Holes in the valence band of cubic ordered Ga0.25Al0.75P [P-43m] was studied in HSE06 with spin–orbit coupling, where its Seebeck coefficient at 300 K and a carrier concentration of 1e+18 cm⁻³ equals 570 μV/K, its Seebeck coefficient at 300 K and a carrier concentration of 1e+19 cm⁻³ equals 374 μV/K, its Seebeck coefficient at 300 K and a carrier concentration of 1e+20 cm⁻³ equals 192 μV/K and its Seebeck coefficient at 300 K and a carrier concentration of 1e+21 cm⁻³ equals 58 μV/K. Within DFT-r2SCAN, Co2Si on 6H-SiC(0001) is found to have an interface energy E_int of 2.09 J/m². Within DFT-r2SCAN, a neutral O vacancy (site 3 of 3) in Sr3Ta2O7 [I4/mmm] (24-atom cell) is found to have a mean outward NN displacement Δr around the defect of -0.404 angstrom and a maximum host-atom displacement of 0.406 angstrom. tetragonal SnIn2AgBa [I4mm] was studied in DFT-r2SCAN, where its bandgap calculated with spin–orbit coupling (SOC) equals 0.00 eV.